formula & space group & theory & magnetization M [μB/atom] \\
\hline
C₇N₂U₃Zr₆ & P-31m & r2SCAN meta-GGA & 0.00 \\
Cl₄CsF₂KMn & I-4m2 & r2SCAN+SOC & 0.33 \\